Computed values

[r2SCAN+rVV10] ZrMgSi [P4/nmm, No. 129]: total spin moment per formula unit = 0.00 μB
[r2SCAN] VSeO5 [Pnma] (remark: another spin order may be lower): total spin moment per formula unit = 1.00 μB
[PBE+U] hexagonal MnInO3 [P6_3cm, No. 185]: total spin moment per formula unit = 0.00 μB
[PBEsol] Nb5Hf11N16 [I4mm, No. 107]: total spin moment per formula unit = 0.00 μB
[r2SCAN] Sr2B5O9(OH)·H2O [P1, No. 1]: total spin moment per formula unit = 0.00 μB
[r2SCAN+rVV10] Mn2Li14O9 [P-3, No. 147] (remark: another spin order may be lower): total spin moment per formula unit = 10.0 μB
[LDA] CrAuO2 [C2/m, No. 12]: total spin moment per formula unit = 0.00 μB
[PBEsol] MoDyO4 [I4_1/amd, No. 141] (remark: another spin order may be lower): total spin moment per formula unit = 4.08 μB
[r2SCAN+rVV10] Pb(N3)Br [Pnma]: total spin moment per formula unit = 0.00 μB
[r2SCAN] RuPrNaH6 [F-43m, No. 216] (remark: another spin order may be lower): total spin moment per formula unit = 2.00 μB
[r2SCAN] IrCu2K2O6 [R-3m, No. 166]: total spin moment per formula unit = 0.00 μB
[r2SCAN] CaZn2P2 [P-3m1]: total spin moment per formula unit = 0.00 μB